formula  symmetry  theory  p-type zT_max at 900 K with κ_lat extrapolated from 300 K
Ca2W3O8  Cm  derived from AMSET without the carriers' screening of phonons (r2SCAN's bands fitted to HSE06's, with spin-orbit coupling), and from the phonons' Boltzmann equation (r2SCAN+U)  0.0382